Calculated properties

tetragonal BCu₂InS₄ (I4̄), n-type conduction
functional: r2SCAN with spin–orbit coupling
highest power factor over relaxation time (300 K): 3.4 ×10¹⁰ W/(m K² s)
highest power factor over relaxation time (600 K): 11 ×10¹⁰ W/(m K² s)
highest power factor over relaxation time (900 K): 18 ×10¹⁰ W/(m K² s)

orthorhombic calcium chromate(VI) (Cmcm), p-type transport
functional: r2SCAN with spin–orbit coupling
highest power factor over relaxation time (300 K): 16 ×10¹⁰ W/(m K² s)
highest power factor over relaxation time (600 K): 29 ×10¹⁰ W/(m K² s)
highest power factor over relaxation time (900 K): 35 ×10¹⁰ W/(m K² s)

orthorhombic AgInS₄Sn (Imma), n-type conduction
functional: r2SCAN with spin–orbit coupling
remark: The undoped crystal's own electrons and holes change the coefficient by 10 μV/K or more up to 10¹⁸ per cm³ at 900 K, and the second set's often at heavier doping and lower temperature too. Those values hang on the gap, and on giving electrons and holes the same relaxation time. r2SCAN usually makes a gap too narrow. HSE06 gives these bands a gap of 1.45 eV
highest power factor over relaxation time (300 K): 3.1 ×10¹⁰ W/(m K² s)
highest power factor over relaxation time (600 K): 11 ×10¹⁰ W/(m K² s)
highest power factor over relaxation time (900 K): 21 ×10¹⁰ W/(m K² s)

triclinic CaO₅Sn₂ (P1̄), p-type transport
functional: r2SCAN with spin–orbit coupling
highest power factor over relaxation time (300 K): 15 ×10¹⁰ W/(m K² s)
highest power factor over relaxation time (600 K): 18 ×10¹⁰ W/(m K² s)
highest power factor over relaxation time (900 K): 18 ×10¹⁰ W/(m K² s)

Sb4O5Cl2 (P21/c), electrons
functional: r2SCAN with spin–orbit coupling
highest power factor over relaxation time (300 K): 5.5 ×10¹⁰ W/(m K² s)
highest power factor over relaxation time (600 K): 16 ×10¹⁰ W/(m K² s)
highest power factor over relaxation time (900 K): 26 ×10¹⁰ W/(m K² s)

monoclinic Al₂O₇Si₂ (C2/m), n-type conduction
functional: HSE06 with spin–orbit coupling
highest power factor over relaxation time (300 K): 2.7 ×10¹⁰ W/(m K² s)
highest power factor over relaxation time (600 K): 7.5 ×10¹⁰ W/(m K² s)
highest power factor over relaxation time (900 K): 14 ×10¹⁰ W/(m K² s)

orthorhombic zinc monoantimonide (Pbca), n-type conduction
functional: r2SCAN with spin–orbit coupling
remark: The undoped crystal's own electrons and holes change the coefficient by 10 μV/K or more up to 10¹⁹ per cm³ at 600 K and up to 10¹⁹ at 900 K, and the second set's often at heavier doping and lower temperature too. Those values hang on the gap, and on giving electrons and holes the same relaxation time. r2SCAN usually makes a gap too narrow. HSE06 gives these bands a gap of 0.57 eV
highest power factor over relaxation time (300 K): 16 ×10¹⁰ W/(m K² s)
highest power factor over relaxation time (600 K): 57 ×10¹⁰ W/(m K² s)
highest power factor over relaxation time (900 K): 100 ×10¹⁰ W/(m K² s)

α-PbO2-type magnesium difluoride, n-type conduction
functional: r2SCAN with spin–orbit coupling
highest power factor over relaxation time (300 K): 3.1 ×10¹⁰ W/(m K² s)
highest power factor over relaxation time (600 K): 8.6 ×10¹⁰ W/(m K² s)
highest power factor over relaxation time (900 K): 16 ×10¹⁰ W/(m K² s)

trigonal Mg₄O₉V₂ (P3̄c1), p-type transport
functional: HSE06 with spin–orbit coupling
highest power factor over relaxation time (300 K): 15 ×10¹⁰ W/(m K² s)
highest power factor over relaxation time (600 K): 28 ×10¹⁰ W/(m K² s)
highest power factor over relaxation time (900 K): 31 ×10¹⁰ W/(m K² s)

orthorhombic As₃Ga₅S₃ (Pmm2), n-type conduction
functional: r2SCAN with spin–orbit coupling
highest power factor over relaxation time (300 K): 3.8 ×10¹⁰ W/(m K² s)
highest power factor over relaxation time (600 K): 12 ×10¹⁰ W/(m K² s)
highest power factor over relaxation time (900 K): 28 ×10¹⁰ W/(m K² s)

rhombohedral yttrium indate (R3̄c), n-type conduction
functional: r2SCAN with spin–orbit coupling
highest power factor over relaxation time (300 K): 2.8 ×10¹⁰ W/(m K² s)
highest power factor over relaxation time (600 K): 7.8 ×10¹⁰ W/(m K² s)
highest power factor over relaxation time (900 K): 14 ×10¹⁰ W/(m K² s)

monoclinic Ba₃Ga₂Sb₄ (C2/m), n-type conduction
functional: HSE06 with spin–orbit coupling
highest power factor over relaxation time (300 K): 0.82 ×10¹⁰ W/(m K² s)
highest power factor over relaxation time (600 K): 2.4 ×10¹⁰ W/(m K² s)
highest power factor over relaxation time (900 K): 3.8 ×10¹⁰ W/(m K² s)

monoclinic Ag₂HgSeSiTe₃ (Cm), n-type conduction
functional: HSE06 with spin–orbit coupling
highest power factor over relaxation time (300 K): 6.8 ×10¹⁰ W/(m K² s)
highest power factor over relaxation time (600 K): 22 ×10¹⁰ W/(m K² s)
highest power factor over relaxation time (900 K): 39 ×10¹⁰ W/(m K² s)

NaBe4SbO7 (P63mc), electrons
functional: HSE06 with spin–orbit coupling
highest power factor over relaxation time (with a coefficient of at least 100 microvolt per K, 300 K): 6.7 ×10¹⁰ W/(m K² s)

orthorhombic aluminum orthotantalate (Pnc2), p-type transport
functional: HSE06 with spin–orbit coupling
highest power factor over relaxation time (300 K): 10 ×10¹⁰ W/(m K² s)
highest power factor over relaxation time (600 K): 24 ×10¹⁰ W/(m K² s)
highest power factor over relaxation time (900 K): 37 ×10¹⁰ W/(m K² s)

SnTe (Pnma), holes
functional: HSE06 with spin–orbit coupling
highest power factor over relaxation time (300 K): 5.0 ×10¹⁰ W/(m K² s)
highest power factor over relaxation time (600 K): 14 ×10¹⁰ W/(m K² s)
highest power factor over relaxation time (900 K): 23 ×10¹⁰ W/(m K² s)